Simulation summary

Compound, Symmetry, Theory, Result
CrC4 (chromium carbide), "P4/mnc, No. 128", DFT-PBEsol, unit cell volume (Z = 2) 91.16 Å³
MnAsO3, R3m, DFT-PBEsol, "unit cell volume (hexagonal axes, 15 atoms) 187.4 Å³"
GaV2O6, Cm, r2SCAN+U, unit cell volume 224.1 Å³; number of atoms in the cell 18; volume per atom 12.45 Å³
Hg2SnGeP4, I-4, PET-OMat-S (machine-learned potential), unit cell volume 396.4 Å³; number of formula units Z 2
Ba2GeSiO6, "Cm, No. 8", r2SCAN+rVV10, unit cell volume 327.8 Å³; number of formula units Z 2; volume per atom 16.39 Å³
Pt-Ni compound PtNi3, "P63/mmc, No. 194", EAM (force field), unit cell volume 91.41 Å³; number of atoms in the cell 8
Sc2In2AlN5, R3m, MACE-MPA-0 (machine-learned potential), "unit cell volume (hexagonal axes, 30 atoms) 344.3 Å³"
CaSmCuCoO6, "Cm, No. 8", DFT-r2SCAN, unit cell volume (20 atoms) 212.2 Å³
Cu2ZnO3, I-4m2, DFT-r2SCAN, unit cell volume 134.4 Å³; number of atoms in the cell 12; volume per atom 11.20 Å³
GaP (gallium phosphide), -, PET-MAD-S 1.6 (machine-learned potential), unit cell volume (8 atoms) 161.8 Å³; volume per atom 20.22 Å³
Mg2Cd2Te3Se, "C2, No. 5", r2SCAN+rVV10, unit cell volume 514.1 Å³; number of formula units Z 2; volume per atom 32.13 Å³
Ca3In2O6 (calcium indium oxide), "C2/m, No. 12", DFT-r2SCAN, unit cell volume 304.0 Å³; number of atoms in the cell 22
BaLaAgTeS2, "Cmcm, No. 63", r2SCAN+rVV10, unit cell volume (24 atoms) 726.2 Å³
NiTaN2 (nickel tantalum nitride), "C2/m, No. 12", DFT-r2SCAN, unit cell volume (Z = 4) 195.4 Å³
LuYAl2O6 (lutetium yttrium aluminum oxide), "P4/mmm, No. 123", DFT-PBE, unit cell volume 101.1 Å³; number of formula units Z 1
Pb2Sn2HgS5 (lead tin mercury sulfide), "Cm, No. 8", r2SCAN+rVV10, unit cell volume 503.2 Å³; number of atoms in the cell 20; volume per atom 25.16 Å³
LaZrC4 (lanthanum zirconium carbide), "C2/m, No. 12", DFT-PBE, unit cell volume (Z = 2) 166.1 Å³; volume per atom 13.85 Å³
Sn3Si7 (tin silicide), "R3m, No. 160", DFT (LDA), unit cell volume (hexagonal axes) 697.4 Å³; number of formula units Z 3
HfTi3O8 (hafnium titanium oxide), "C222, No. 21", PET-OMat-S (machine-learned potential), unit cell volume 296.1 Å³; number of formula units Z 2; volume per atom 12.34 Å³
PbCeTeO6, "P-31c, No. 163", DFT-r2SCAN, unit cell volume (18 atoms) 284.9 Å³
Ag2ZnGeS4, I-42m, DFT-PBEsol, unit cell volume (16 atoms) 333.5 Å³
ordered TiTa1.5Nb0.5Mn3, "I4mm, No. 107", MACE-MPA-0 (machine-learned potential), unit cell volume (24 atoms) 336.6 Å³
V-W compound VW3, "Fm-3m, No. 225", SOGGA, unit cell volume (16 atoms) 238.9 Å³; volume per atom 14.93 Å³
Ca4SeSF4, C2/m, DFT-r2SCAN, unit cell volume 357.0 Å³; number of formula units Z 2
NiSc2SbO6, "P-1, No. 2", r2SCAN+U+rVV10, unit cell volume (80 atoms) 986.4 Å³; volume per atom 12.33 Å³
NaGaO2 (sodium gallium oxide), "R-3m, No. 166", r2SCAN+rVV10, "unit cell volume (hexagonal axes, Z = 3) 121.2 Å³"
Hf-Ta-W compound HfTa4W5, "P4/mmm, No. 123", DFT-PBEsol, unit cell volume 167.8 Å³; number of formula units Z 1
P2S3, P21/c, r2SCAN+D3(BJ), unit cell volume 449.5 Å³; number of formula units Z 4; volume per atom 22.48 Å³
ZnGe2P2, "I41/amd, No. 141", r2SCAN+rVV10, unit cell volume 407.4 Å³; number of formula units Z 4
Ba4SrSn5O15, P4/mmm, DFT-r2SCAN, unit cell volume 349.0 Å³; number of atoms in the cell 25
Cs2TiBr5I, I4mm, DFT-PBEsol, unit cell volume (Z = 2) 625.3 Å³
Ag16Ge7RuO24, "P1, No. 1", DFT-r2SCAN, unit cell volume (Z = 1) 688.8 Å³; volume per atom 14.35 Å³